Computed values

Within r2SCAN, V2FePd5 in I4/mmm (remark: doubtful) is found to have a lowest zone-center optical phonon frequency (negative if imaginary) of 96.61 cm⁻¹.
Within HSE06, Ba2MgAlBO6 in R3m is found to have a calculated band-gap energy of 5.28 eV.
Within r2SCAN+rVV10, the (103) surface of Ni4Pd in I4/mmm is found to have an E<sub>vac</sub> − E<sub>F</sub> of 4.65 eV.
CuBr(110) [F-43m] covered by Ti<sub>3</sub>Al(0001) [P6<sub>3</sub>/mmc] was studied in r2SCAN+rVV10 (remark: this method failed a lab check: work of separation), where its work of separation (WoS) equals 2.45 J/m2.
The Ca<sub>Al</sub>–Ca<sub>Al</sub> complex in alpha-Al<sub>2</sub>O<sub>3</sub> in R-3c was studied in HSE06, where its total spin moment for q = 0 equals 0 Bohr magnetons, its total spin moment for q = -1 equals 1 Bohr magnetons and its total spin moment for q = -2 equals 0 Bohr magnetons.
Within r2SCAN+U, FeP<sub>4</sub>O<sub>11</sub> in P2<sub>1</sub>/c is found to have an effective mass of holes at an angle of 17° to [101] of 40 m₀.
Within r2SCAN, ZnAu<sub>2</sub>Ag in Cmmm is found to have an intraband plasma frequency of 7.94 eV, a root-mean-square Fermi velocity of 12.3 ×10⁵ m/s, a figure of merit ρ<sub>0λ</sub> of 9.92 ×10⁻¹⁶ Ω m², a minimum plasma frequency of 7.33 eV, a Drude plasma energy (maximum over directions) of 8.28 eV and a best-axis ρλ of 9.40 ×10⁻¹⁶ Ω m².
Al<sub>12</sub>Ni in Im-3 was studied in r2SCAN, where its N(E<sub>F</sub>) equals 0.43 per eV per atom.
CrGeO<sub>4</sub> in I4<sub>1</sub>md was studied in r2SCAN+U (remark: not an altermagnet), where its maximum spin polarization of the current over all directions equals 0.00 %, its maximum altermagnetic splitting ΔE<sub>max</sub> equals 0.00 eV and its mean altermagnetic band splitting equals 0.000 eV.
C on P's site in BaSi7P10 in P1 (site 1a at 0.35 0.43 0.25, in the growth that favours it most) was studied in r2SCAN with HSE06 band edges, where its midgap formation energy equals 1.51 eV.
AgBi<sub>6</sub>O<sub>20</sub>P<sub>4</sub> in P-1 was studied in r2SCAN, where its m(Ag) equals 0.47 Bohr magnetons.
The (010) surface of Li2BaW2O8 in P21/c was studied in r2SCAN, where its surface energy per unit area equals 0.44 J/m2.
W6Fe6C in Fd-3m was studied in r2SCAN, where its site magnetic moment (max.) equals 2.59 Bohr magnetons, its saturation magnetization equals 0.98 T, its spin polarization ratio at the Fermi energy (absolute value) equals 17 % and its magnetic energy difference ΔE = E<sub>other</sub> − E<sub>FM</sub> (lowest-energy other order) equals 104 meV per magnetic atom.
Within r2SCAN with HSE06 band edges, F on S's site in SrAl2S4 in Fddd (site 32h at 0.01 0.35 0.5) is found to have a zero-phonon energy for hole capture at a centre of charge -1 of 3.24 eV, a reorganization energy for hole capture by the q = -1 defect of 1.52 eV, a mean energy of the phonons coupled to hole capture by a centre of charge -1 of 34 meV, a lower limit of the Huang-Rhys parameter for hole capture at q = -1 of 44.3, a classical barrier ΔE<sub>b</sub> for non-radiative hole capture in the -1 charge state of 0.48 eV and a peak emission energy E<sub>em</sub> for hole capture at charge -1 (if radiative) of 1.71 eV.
A neutral V<sub>Se</sub> center in Be<sub>2</sub>ZnSe<sub>3</sub> in Cc was studied in r2SCAN+rVV10, where its total magnetic moment change ΔM upon vacancy formation equals 0.00 Bohr magnetons.
Within r2SCAN, Ga<sub>3</sub>V<sub>2</sub>Ti<sub>2</sub> in Cmmm is found to have a titanium electric field gradient (V<sub>zz</sub>) of 2.91 ×10²¹ V/m², an electric field gradient asymmetry η at the titanium nucleus of 0.40, a Ti NQCC (absolute value) of 17.4 MHz, a maximum titanium nuclear quadrupole resonance (NQR) frequency of 3.66 MHz, a vanadium electric field gradient (V<sub>zz</sub>) of -1.39 ×10²¹ V/m² and an electric field gradient asymmetry η at the vanadium nucleus of 0.84.